First-principles data

crystal & space group & functional & phonon entropy at 50 K [J/(mol K)] & phonon entropy at 100 K [J/(mol K)] & phonon entropy at 200 K [J/(mol K)] & phonon entropy at 298 K [J/(mol K)] & phonon entropy at 600 K [J/(mol K)] & phonon entropy at 1000 K [J/(mol K)] \\
\hline
Ga$_2$CrMoO$_6$ & C2/c & r2SCAN+U & 7 & 34 & 103 & 167 & 313 & 433 \\